Lu$_2$In (space group P6$_3$/mmc) by DFT (PBE) → total spin moment per formula unit 0.00 μB
CsBa$_2$AsH$_2$ (space group P$\bar{3}$m1) by r2SCAN+D3 → net magnetic moment 0.00 μB/formula unit
BiCu3Ir4O12 (space group Im-3) by DFT (r2SCAN) (remark: the magnetic order is undecided) → total spin moment per formula unit 5.8 μB
Zr2Ni2H5 (space group Amm2) by DFT (r2SCAN) → net magnetic moment per formula unit 0.00 μB
Ni$_3$Fe (space group Pmmn) by DFT (PBE) → net moment 4.54 μB per formula unit
CuIn$_3$Se$_5$ (space group C222$_1$) by DFT (r2SCAN) → net moment 0.00 μB per formula unit
Yb$_3$IrC$_4$ (space group C2/m) by r2SCAN+rVV10 (remark: the magnetic order is undecided) → magnetic moment 0.00 μB per formula unit
Li$_2$MgPd$_3$ (space group P$\bar{3}$m1) by DFT (r2SCAN) → magnetic moment 0.00 μB per formula unit
(H$_3$O)$_4$(N$_2$O$_5$)(NO$_3$)$_4$ (space group C2) by r2SCAN+rVV10 → magnetic moment 0.00 μB per formula unit
Ca$_3$Ni$_4$Ga$_4$ (space group I$\bar{4}$3m) by DFT (r2SCAN) → magnetic moment 0.00 μB/formula unit
Nd$_{14}$Cu$_2$P$_6$S$_7$ (space group R$\bar{3}$m) by DFT (r2SCAN) (remark: 4f moments left out) → total magnetic moment 0.00 μB/formula unit
Mo$_2$CoSn (space group Pmmm) by DFT (r2SCAN) (remark: the magnetic order is undecided) → total magnetic moment per formula unit 0.00 μB
KClO$_4$ (space group I4$_1$/a) by PBE0 → magnetic moment per formula unit 0.00 μB
Cu$_2$PuO$_2$(PO$_4$)$_2$ (space group C2/m) by DFT (r2SCAN) → magnetic moment 0.00 μB/formula unit
Fe2ClF5 (space group C2) by r2SCAN+U → total magnetic moment 0.00 μB/formula unit
BaPd (space group Fm$\bar{3}$m) by r2SCAN+rVV10 → total magnetic moment 0.00 μB per formula unit
SrHf$_2$N$_3$ (space group P$\bar{3}$m1) by DFT (r2SCAN) → magnetic moment 0.00 μB/formula unit
CuC$_2$N$_8$·H$_2$O (space group C2/c) by DFT (r2SCAN) → magnetic moment 0.00 μB per formula unit
Ta$_2$Cr$_4$SiC$_4$P (space group Pmma) by DFT (r2SCAN) (remark: the magnetic order is undecided) → magnetic moment 7.66 μB per formula unit
ScVO$_2$Br$_2$ (space group Pmm2) by PBEsol+SOC (remark: other calculations of this phase find no net moment) → magnetic moment per formula unit 2.00 μB
BaSrCr$_2$O$_6$ (space group Fm$\bar{3}$m) by DFT (PBE) → magnetic moment 0.00 μB/formula unit
CrNi$_3$Sb$_4$ (space group P$\bar{3}$m1) by DFT (r2SCAN) (remark: the magnetic order is undecided) → net moment 3.67 μB/formula unit
YFe$_2$Al$_2$B (space group P4/mmm) by DFT (r2SCAN) → net magnetic moment 0.00 μB per formula unit
FePd$_3$B$_4$ (space group Pmm2) by DFT-LDA (remark: another spin order may be lower) → magnetic moment 0.64 μB/formula unit